Simulation summary

When orthorhombic AuTe₂I [Pmma] is calculated with DFT (PBEsol), the cell volume is 239.0 Å³, the number of atoms in the cell is 8 and the volume per atom is 29.87 Å³. When Pd2AgGa [I4/mmm] is calculated with HSE06 hybrid DFT, the cell volume (8 atoms) is 122.1 Å³ and the volume per atom is 15.27 Å³. We ran r2SCAN+rVV10 on HgBe$_{3}$Te$_{4}$ [P$\bar{4}$3m] and found that its cell volume (Z = 1) is 202.1 Å³. When Ta$_{6}$Ba$_{4}$O$_{19}$ [I23] is calculated with r2SCAN meta-GGA, the cell volume (58 atoms) is 889.7 Å³ and the volume per atom is 15.34 Å³. We ran PET-OMat-S (machine-learned potential) on Al$_{2}$Co [P$\bar{3}$m1] and found that its cell volume is 40.95 Å³, its number of formula units Z is 1 and its volume per atom is 13.65 Å³. When La5Bi2Sb2 [Cmce] is calculated with r2SCAN+rVV10, the cell volume (36 atoms) is 1217 Å³ and the volume per atom is 33.80 Å³. We ran r2SCAN meta-GGA on Al$_{6}$GaAs$_{5}$P$_{2}$ [R3m] and found that its cell volume (hexagonal axes, Z = 3) is 931.0 Å³. We ran DFT (PBEsol) on Cu$_{2}$BiYTe$_{4}$ [P2/m] and found that its cell volume (8 atoms) is 220.5 Å³ and its volume per atom is 27.56 Å³. We ran SevenNet-0 (machine-learned potential) on Cr$_{2}$CdGeO$_{6}$ [R3] and found that its cell volume (hexagonal axes) is 326.7 Å³ and its number of formula units Z is 3. When TiHfO$_{4}$ [P2$_{1}$] is calculated with DFT (PBE), the cell volume (12 atoms) is 129.6 Å³. When Hf2Mo3Si [R-3m] is calculated with r2SCAN meta-GGA, the cell volume (hexagonal axes) is 308.9 Å³ and the number of atoms in the cell is 18. We ran DFT (PBEsol) on defect stannite Ga$_{2}$ZnSe$_{4}$ [I$\bar{4}$2m] and found that its cell volume (14 atoms) is 326.2 Å³.